[r2SCAN+rVV10] Ni2SeS (P-6m2): net magnetic moment = 0.00 μB per atom
[HSE06+SOC] AlSb/In0.3125Al0.6875As0.25Sb0.75 on GaSb(001): electron barrier from the first layer into the second = -0.111 eV, hole barrier from the first layer into the second = -0.053 eV, computed first layer's gap = 1.456 eV, computed second layer's gap = 1.292 eV
[r2SCAN] Er(SO4)(OH) (P21/c): formation energy = -2.31 eV per atom
[r2SCAN+U] Ni17O4(AsO6)2(AsO4)4 (P2/m): mean electron effective mass = 0.42 electron masses
[r2SCAN] barytocalcite Ba0.5Ca0.5CO3: hole mass (along b) = 1.7 m_e, hole mass (at 11° from a) = 2.7 m_e, hole mass (at 11° from the normal to the ab plane) = 22 m_e
[r2SCAN] HfWMn2 (P4/mmm): states at the Fermi level = 0.25 per eV per atom
[r2SCAN+rVV10] In3Sb (P63/mmc): reflectance (450 nm) = 84 %, reflectance (550 nm) = 83 %, reflectance (633 nm) = 82 %, reflectance (650 nm) = 82 %
[HSEsol] molybdenum disilicide (Cmcm): lowest optical phonon at the zone centre (negative if imaginary) = 158.7 cm⁻¹
[r2SCAN] TaMn2FeC (P4/mmm): resistivity times mean free path along worst axis = 23.6 ×10⁻¹⁶ Ω m², spin polarisation of current = -4 %
[BEEF-vdW] RbCl2F (P4/mmm), +1% uniaxial strain along [100], other dimensions held: energy relative to the unstrained cell = 0.121 meV/atom, uniaxial stress, positive in tension = 0.276 GPa
[HSE06] CrIBr2 (C2), no spin (remark: doubtful: it includes the strain energy of another functional's geometry): energy relative to the ferromagnetic start = 3331 meV per Cr atom
[r2SCAN+rVV10 with HSE06 band edges] calcium selenogallate (I422), magnesium substituting for gallium (MgGa), in the growth that favours it most (remark: further charges may be stable): formation energy with Fermi level at valence band top (charge 0) = 1.31 eV, formation energy with Fermi level at valence band top (charge -1) = 1.80 eV
[r2SCAN] ZrCuSiP (P4/nmm): shear modulus = 97 GPa, Young's modulus = 237 GPa
[r2SCAN+rVV10 with HSE06 band edges] ordered CdGeAs1.5P0.5 (C2), cobalt substituting for germanium (CoGe): transition level above valence band (-1/-2) = 0.60 eV, transition level below conduction band (-1/-2) = 0.22 eV
[r2SCAN+rVV10] Ba3La3YTe8 (R-3m): mean Bader basin volume (Ba) = 29.5 Å³, mean Bader basin volume (La) = 24.5 Å³, mean Bader basin volume (Y) = 17.2 Å³, mean Bader basin volume (Te) = 50.5 Å³
[r2SCAN+SOC] Ni4Cu5 (I4/mmm): orbital moments (spins along c, Ni) = 0.039 μB, orbital moments (spins along [1 −1 0], Ni) = 0.040 μB